Calculated properties

ZnLi2SiS4 (101) (space group No. 82)
functional: r2SCAN+rVV10
specific surface energy: 0.69 J/m²